With r²SCAN, we obtain for β-Ba3Ge4 a total spin moment of 0.00 μB/formula unit.
Calculations on Sn5C in P2/m, No. 10 with r²SCAN yield a total spin moment of 0.00 μB/formula unit.
Calculations on Hf2CoPt3Si4 in P-4m2 with LDA yield a total spin moment of 0.23 μB/formula unit.
With GGA-PBEsol, we obtain for ZrMn4As2 in P4_2/mnm, No. 136 a total spin moment of 0.00 μB/formula unit.